Within vdW-DF2, K2ZnTe2 (Ibam, No. 72) is found to have a cell volume (Z = 4) of 773.0 Å³.
MgCo2NiC (P4/mmm, No. 123) was studied in DFT-r2SCAN, where its cell volume (Z = 1) equals 54.45 Å³ and its volume per atom equals 10.89 Å³.
Co2Ni3 (I4/mmm, No. 139) was studied in EAM (force field), where its cell volume equals 110.0 Å³ and its number of atoms in the cell equals 10.
Cd4Ta2O9 (P-3c1) was studied in DFT-r2SCAN, where its cell volume (Z = 2) equals 390.3 Å³.
Ta2PdS6 (C2/m, No. 12) was studied in vdW-DF3-opt2, where its cell volume (Z = 2) equals 345.2 Å³ and its volume per atom equals 19.18 Å³.
ZrAgAl2 (P4/mmm, No. 123) was studied in SCAN, where its cell volume equals 69.61 Å³ and its number of atoms in the cell equals 4.
Within DFT-r2SCAN, Ca3Cd2Tl (Cmmm, No. 65) is found to have a cell volume (Z = 2) of 336.4 Å³.
ordered Si0.5Ge0.5 (P4_322, No. 95) was studied in GFN1-xTB (tight binding), where its cell volume equals 184.8 Å³ and its number of atoms in the cell equals 8.
Within DFT-r2SCAN, Y4PoTe3 (Pm-3m, No. 221) is found to have a cell volume (Z = 1) of 239.4 Å³ and a volume per atom of 29.92 Å³.
Within SevenNet-l3i5 (machine-learned potential), CoNi2Ga (P4/mmm, No. 123) is found to have a cell volume (4 atoms) of 45.88 Å³.
NbSi2 (Cmcm, No. 63) was studied in rev-vdW-DF2, where its cell volume equals 182.9 Å³ and its number of formula units Z equals 4.
Cr7Al2 (P-3m1, No. 164) was studied in DFT-PBEsol, where its cell volume (Z = 1) equals 106.1 Å³.
Within DFT-r2SCAN, Ag7Al (I4/mmm, No. 139) is found to have a cell volume (16 atoms) of 271.4 Å³.
TaNbN (P3m1, No. 156) was studied in DFT-PBEsol, where its cell volume (Z = 1) equals 39.95 Å³.
Within DFT-HSE06, SrZnO2 (Pnma, No. 62) is found to have a cell volume of 220.8 Å³, a number of atoms in the cell of 16 and a volume per atom of 13.80 Å³.
Li8SnO6 (R-3, No. 148) was studied in DFT-PBEsol, where its cell volume (hexagonal axes, 45 atoms) equals 393.9 Å³.